DFT results

Compound & Space group & Case & Theory & Formation energy from the elements [eV atom⁻¹] & measured \\
\hline
Sc-Y-Ag compound ScY$_3$Ag$_2$ & P4/mmm, tetragonal & - & PBEsol & -0.20 & - \\
barium strontium iridium oxide (Ba$_2$SrIrO$_6$) & C2/m, monoclinic & - & r2SCAN & -2.32 & - \\
magnesium sulfide (MgS) & P4$_2$/mmc, tetragonal & - & r2SCAN & -1.23 & MgS (niningerite, Fm-3m): formation enthalpy -348 kJ/mol, or -1.8 eV/atom (298.15 K) \\
Sc3MgFeCo & R3m & no spin & r2SCAN & 0.17 & - \\